DFT results

At the PBE+D3 level, monoclinic ZrCa₃Si₂O₉ (P2₁/c, no. 14) (remark: of the electrons alone, at long wavelengths) shows a refraction index of 1.82 and an optical anisotropy Δn of 0.0286. Measurements on it find a refractive index of 1.652 (baghdadite, at 589 nm, least principal value).
At the DFT-PBEsol level, MnFe3Al2 (Cmmm) shows an EPC constant λ for minority-spin electrons of 0.65 and a transport e-ph coupling strength of minority-spin electrons of 0.65.
At the r2SCAN+U level, trigonal Hf₂GeO₆ (P321, no. 150) shows a net magnetization of 0.00 μ_B/atom.
At the DFT-r2SCAN level, monoclinic Ni₈Pt₂Fe (C2/m, no. 12) shows a heat of formation of -0.09 eV/atom.